| crystal | space group | theory | result |
|---|---|---|---|
| triclinic C24H26Cl2CoN4O16 | P-1, triclinic | r2SCAN+rVV10 | 45 component of the elastic stiffness tensor in Voigt notation -1.8 GPa; 46 component of the elastic stiffness tensor in Voigt notation -1.2 GPa; 56 component of the elastic stiffness tensor in Voigt notation -2.3 GPa |
| NbPt7 | C2/m | r2SCAN | 44 component of the elastic stiffness tensor in Voigt notation 123 GPa; 55 component of the elastic stiffness tensor in Voigt notation 75.9 GPa; 66 component of the elastic stiffness tensor in Voigt notation 132 GPa; 15 component of the elastic stiffness tensor in Voigt notation -8.4 GPa; 25 component of the elastic stiffness tensor in Voigt notation -1.2 GPa; 35 component of the elastic stiffness tensor in Voigt notation 19.4 GPa |
| rhombohedral Y2Rh3Si | R-3m, rhombohedral | r2SCAN | 11 component of the elastic stiffness tensor in Voigt notation 262 GPa; 12 component of the elastic stiffness tensor in Voigt notation 81.6 GPa; 13 component of the elastic stiffness tensor in Voigt notation 104 GPa; 33 component of the elastic stiffness tensor in Voigt notation 281 GPa; 44 component of the elastic stiffness tensor in Voigt notation 32.6 GPa; 14 component of the elastic stiffness tensor in Voigt notation 2.6 GPa |
| monoclinic Ca2PdScO6 | P21/c, monoclinic | r2SCAN | 11 component of the elastic stiffness tensor in Voigt notation 238 GPa; 12 component of the elastic stiffness tensor in Voigt notation 130 GPa; 13 component of the elastic stiffness tensor in Voigt notation 105 GPa; 22 component of the elastic stiffness tensor in Voigt notation 263 GPa; 23 component of the elastic stiffness tensor in Voigt notation 104 GPa; 33 component of the elastic stiffness tensor in Voigt notation 277 GPa |
| cubic ErCu4Cd | F-43m, cubic | r2SCAN | 11 component of the elastic stiffness tensor in Voigt notation 180 GPa; 12 component of the elastic stiffness tensor in Voigt notation 87.7 GPa; 44 component of the elastic stiffness tensor in Voigt notation 63.8 GPa |
| orthorhombic YMnO3 | - | r2SCAN+U | 11 component of the elastic stiffness tensor in Voigt notation 231 GPa; 12 component of the elastic stiffness tensor in Voigt notation 151 GPa; 13 component of the elastic stiffness tensor in Voigt notation 107 GPa; 22 component of the elastic stiffness tensor in Voigt notation 294 GPa; 23 component of the elastic stiffness tensor in Voigt notation 126 GPa; 33 component of the elastic stiffness tensor in Voigt notation 272 GPa |
| triclinic Fe9Ti7O24 | P1, triclinic | r2SCAN+U | 45 component of the elastic stiffness tensor in Voigt notation -0.2 GPa; 46 component of the elastic stiffness tensor in Voigt notation -5.3 GPa; 56 component of the elastic stiffness tensor in Voigt notation -4.5 GPa |
| KEuMo2O8 | P-1 | r2SCAN | 45 component of the elastic stiffness tensor in Voigt notation -6.8 GPa; 46 component of the elastic stiffness tensor in Voigt notation 2.0 GPa; 56 component of the elastic stiffness tensor in Voigt notation -2.4 GPa |